{"compound": "PdCoSn", "space_group": "P4/nmm", "method": "r²SCAN", "remark": "doubtful: this method may have relaxed the cell to another structure than the given one; other calculations of this phase find no net moment", "magnetic moment [μB/formula unit]": 1.95}
{"compound": "tetragonal CdAl2Te4", "space_group": "I-42m, tetragonal", "method": "r2SCAN+rVV10", "magnetic moment [μB/formula unit]": 0.00}
{"compound": "FeIr3Ni3Ge", "space_group": "P4mm", "method": "r²SCAN", "remark": "not the ground state", "magnetic moment per formula unit [μB]": 5.03}
{"compound": "cubic Zr3WN4", "space_group": "Pm-3m, cubic", "method": "r²SCAN", "total spin moment per formula unit [μB]": 0.50}